DFT results

crystal & method & photon energy for an interband contribution of 1 to the imaginary permittivity (light polarized along the best-conducting direction or polarization-averaged) [eV] & energy of the first plasmon for the polarisation of highest conductivity or averaged over polarisations [eV] \\
\hline
C11b tungsten silicide & r2SCAN, for the best-conducting or the mean polarisation & 1.04 & 0.57 \\